First-principles data

| Crystal | Symmetry | Case | Functional | Remark | Result |
|---|---|---|---|---|---|
| SnPb4Se3Te2 | R-3m | - | PET-OMat-S (machine-learned potential) | - | single-crystal elastic constant C44 35.03 GPa; polycrystalline Poisson's ratio ν (Hill average) 0.285; polycrystalline longitudinal sound velocity 3.115 km s⁻¹; isotropic aggregate VS 1.709 km s⁻¹; Debye temperature from elastic wave velocities 179.3 K |
| Sn3Ge12Si | P3m1 | - | MACE-MPA-0 (machine-learned potential) | - | single-crystal elastic constant C44 28.11 GPa; polycrystalline Poisson's ratio ν (Hill average) 0.289; calculated Vickers hardness (empirical relation) 4.718 GPa; polycrystalline longitudinal sound velocity 4.526 km s⁻¹; isotropic aggregate VS 2.464 km s⁻¹; Debye temperature from elastic wave velocities 278.7 K |
| VAu2 | P6/mmm | on the lattice of NbAu2 | DFT (r2SCAN) | doubtful | single-crystal elastic constant C44 13.38 GPa; polycrystalline Poisson's ratio ν (Hill average) 0.391; polycrystalline longitudinal sound velocity 3.204 km s⁻¹; isotropic aggregate VS 1.355 km s⁻¹; Debye temperature from elastic wave velocities 176.6 K |
| Bi2Hg4LiCs | P3m1 | - | MACE-MPA-0 (machine-learned potential) | - | single-crystal elastic constant C44 1.66 GPa; polycrystalline Poisson's ratio ν (Hill average) 0.406; polycrystalline longitudinal sound velocity 1.308 km s⁻¹; isotropic aggregate VS 0.521 km s⁻¹; Debye temperature from elastic wave velocities 54.27 K |
| RhCo2Ir2Al5 | P4/mmm | on the lattice of RhCo2Ni2Al5 | MACE-MPA-0 (machine-learned potential) | - | single-crystal elastic constant C44 156.6 GPa; polycrystalline Poisson's ratio ν (Hill average) 0.291; polycrystalline longitudinal sound velocity 6.966 km s⁻¹; isotropic aggregate VS 3.783 km s⁻¹; Debye temperature from elastic wave velocities 546.4 K |
| GaBN2 | P-4m2 | - | PET-MAD-S 1.6+D3(BJ) (machine-learned potential) | - | single-crystal elastic constant C44 204.5 GPa; polycrystalline Poisson's ratio ν (Hill average) 0.234; calculated Vickers hardness (empirical relation) 27.07 GPa; polycrystalline longitudinal sound velocity 9.752 km s⁻¹; isotropic aggregate VS 5.744 km s⁻¹; Debye temperature from elastic wave velocities 936.2 K |
| BeGeSb2 | I-42d | - | DFT-PBEsol | - | single-crystal elastic constant C44 44.68 GPa; polycrystalline Poisson's ratio ν (Hill average) 0.238; polycrystalline longitudinal sound velocity 4.448 km s⁻¹; isotropic aggregate VS 2.608 km s⁻¹; Debye temperature from elastic wave velocities 294.3 K |
| Ga8P4As3Sb | P3m1 | - | PET-MAD-S 1.6+D3(BJ) (machine-learned potential) | - | single-crystal elastic constant C44 35.60 GPa; polycrystalline Poisson's ratio ν (Hill average) 0.249; calculated Vickers hardness (empirical relation) 6.464 GPa; polycrystalline longitudinal sound velocity 5.119 km s⁻¹; isotropic aggregate VS 2.961 km s⁻¹; Debye temperature from elastic wave velocities 350.0 K |
| Sn2Pb2MgTe5 | R3m | - | PET-OMAD-S (machine-learned potential) | - | single-crystal elastic constant C44 35.32 GPa; polycrystalline Poisson's ratio ν (Hill average) 0.288; polycrystalline longitudinal sound velocity 3.107 km s⁻¹; isotropic aggregate VS 1.694 km s⁻¹; Debye temperature from elastic wave velocities 179.2 K |
| Cd2KCsP2 | P-3m1 | - | PET-MAD-S 1.6 (machine-learned potential) | - | single-crystal elastic constant C44 15.17 GPa; polycrystalline Poisson's ratio ν (Hill average) 0.225; polycrystalline longitudinal sound velocity 3.847 km s⁻¹; isotropic aggregate VS 2.291 km s⁻¹; Debye temperature from elastic wave velocities 242.6 K |
| SnPbSSe | R3m | - | DFT-PBEsol | - | single-crystal elastic constant C44 50.92 GPa; polycrystalline Poisson's ratio ν (Hill average) 0.264; polycrystalline longitudinal sound velocity 3.793 km s⁻¹; isotropic aggregate VS 2.148 km s⁻¹; Debye temperature from elastic wave velocities 240.2 K |
| Ni2GaSi | P4/mmm | - | PET-OMat-S (machine-learned potential) | - | single-crystal elastic constant C44 47.09 GPa; polycrystalline Poisson's ratio ν (Hill average) 0.370; polycrystalline longitudinal sound velocity 5.327 km s⁻¹; isotropic aggregate VS 2.421 km s⁻¹; Debye temperature from elastic wave velocities 357.0 K |
| AgTlSnF6 | P312 | - | SevenNet-l3i5 (machine-learned potential) | - | single-crystal elastic constant C44 8.33 GPa; polycrystalline Poisson's ratio ν (Hill average) 0.365; polycrystalline longitudinal sound velocity 2.478 km s⁻¹; isotropic aggregate VS 1.141 km s⁻¹; Debye temperature from elastic wave velocities 140.1 K |
| Ni2PtMo | I-4m2 | - | SevenNet-0 (machine-learned potential) | doubtful: it relaxed to a cell whose proportions differ from the given one's by over 8% | single-crystal elastic constant C44 70.64 GPa; polycrystalline Poisson's ratio ν (Hill average) 0.409; polycrystalline longitudinal sound velocity 4.542 km s⁻¹; isotropic aggregate VS 1.780 km s⁻¹; Debye temperature from elastic wave velocities 254.6 K |
| In2CF2 | P-3m1 | - | DFT (LDA) | - | single-crystal elastic constant C44 68.08 GPa; polycrystalline Poisson's ratio ν (Hill average) 0.314; polycrystalline longitudinal sound velocity 5.420 km s⁻¹; isotropic aggregate VS 2.825 km s⁻¹; Debye temperature from elastic wave velocities 403.7 K |
| RhLiCs2Cl6 | P-3m1 | - | PET-OMAD-S (machine-learned potential) | - | single-crystal elastic constant C44 3.24 GPa; polycrystalline Poisson's ratio ν (Hill average) 0.280; polycrystalline longitudinal sound velocity 2.454 km s⁻¹; isotropic aggregate VS 1.356 km s⁻¹; Debye temperature from elastic wave velocities 151.3 K |